DFT results

At the r2SCAN level, orthorhombic BaSrAu3Al4As in Pmm2, No. 25 ((1,1) superlattice) shows a mean separation ⟨d⟩ between strontium and its 18 closest neighbors of 3.512 Å.